Simulation summary

| compound | space group | theory | states at the Fermi level [per eV per atom] |
|---|---|---|---|
| intermetallic BaRhGa | P4/nmm, no. 129 | r2SCAN+rVV10 | 0.18 |